DFT results

r2SCAN meta-GGA run on Ag₂MgF₄ in I4/mmm, #139 finished: average atomic basin volume of silver from Bader analysis = 18.9 Å³, average atomic basin volume of magnesium from Bader analysis = 4.2 Å³, average atomic basin volume of fluorine from Bader analysis = 12.5 Å³
GGA-PBEsol run on hcp Ga in P63/mmc finished: lowest zone-centre optic mode frequency (negative when imaginary) = 15.05 1/cm
r2SCAN meta-GGA run on Li₄Ta₃NbO₁₂ in R3, #146 finished: B0 = 129 GPa
GGA-PBEsol run on Ba₃Al₃Ge₂SbO₁₄ in P321, #150 finished: static dielectric constant κ = 10.3
r2SCAN meta-GGA run on Ti₅Ru₄In in P4/mmm, #123 finished: electric field gradient Vzz at In = -0.70 ×10²¹ V/m², η of the EFG at In = 0.00, modulus of the indium nuclear quadrupole coupling e²Qq/h = 13.1 MHz, highest NQR transition frequency for In = 2.18 MHz
r2SCAN meta-GGA run on LaPd₂Al₁₀ in Fmmm, #69 finished: C44 = 44.5 GPa, C55 = 39.9 GPa, C66 = 58.8 GPa
r2SCAN + spin-orbit coupling run on NiAuSe₄ in P2/m, #10 finished: magnetocrystalline anisotropy coefficient = 0.59 MJ/m³, anisotropy energy E_ani = 0.48 meV per magnetic atom, net spin magnetization = 0.09 T
EAM (force field) run on Au₃Pd₂ in Immm, #71 finished: lowest zone-centre optic mode frequency (negative when imaginary) = 47.27 1/cm
SevenNet-l3i5 (machine-learned potential) run on In3P2As in Immm (remark: without LO-TO splitting) finished: highest Γ-point phonon frequency = 184 1/cm
r2SCAN meta-GGA run on Ca₂Pt₆Si₃ in P6̄2m, #189 finished: Ca 3d projected DOS at the Fermi level (states/eV per Ca atom) = 0.20, Pt 5d projected DOS at the Fermi level (states/eV per Pt atom) = 0.27, Si 3p projected DOS at the Fermi level (states/eV per Si atom) = 0.34
r2SCAN+rVV10 with HSE06 band edges run on MgHg₃Se₄ in P4̄3m, #215, Se_Hg, optimal growth conditions for forming the defect finished: E_f(q = +2, EF = E_VBM) = 0.83 eV, E_f(q = +1, EF = E_VBM) = 1.12 eV, E_f(q = 0, EF = E_VBM) = 1.48 eV, E_f(q = -1, EF = E_VBM) = 2.56 eV, E_f(q = -2, EF = E_VBM) = 3.60 eV
HSE06 hybrid DFT run on SrGa₂Si₂O₈ feldspar, Al_Si, on the 8f position with (x, y, z) = (0.14, 0.42, 0.9) finished: transition level ε(1+/0) measured from the VBM = 0.54 eV, transition level ε(1+/0) measured down from the CBM = 5.32 eV, transition level ε(0/1-) measured from the VBM = 0.96 eV, transition level ε(0/1-) measured down from the CBM = 4.90 eV